RbCsSe in P4/nmm | DFT (PBEsol) | bulk modulus 12 GPa
NaGaGeSe4 in I-4 | DFT (PBEsol) | bulk modulus 21 GPa
La2CdSi2 in Immm | PET-OMAD-S (machine-learned potential) | bulk modulus 67 GPa
YAl in Pm-3m | r2SCAN meta-GGA | bulk modulus 66 GPa
ordered Mg0.25Cd0.25Hg0.5Se in R3m | r2SCAN meta-GGA | bulk modulus 50 GPa
YSc2N3 in P-3m1 | r²SCAN+rVV10 | bulk modulus 198 GPa
zircon-type ZrSiO4 | HSE06+D3 | bulk modulus 239 GPa; vs lab value: bulk modulus = 227.9 GPa (zircon, single crystal, 298 K, adiabatic, nonmetamict)
KRuO3 in Pm-3m | r2SCAN meta-GGA | bulk modulus 188 GPa
LaTiOSe2 in C2/m | r2SCAN meta-GGA | bulk modulus 93 GPa
Cd3Se2S in Cc | r²SCAN+rVV10 | bulk modulus 57 GPa
Ta2MnAl3 in P6_3/mmc | r2SCAN meta-GGA | bulk modulus 161 GPa
KSrBe2(BO3)2F in P63/m | r2SCAN meta-GGA | bulk modulus 104 GPa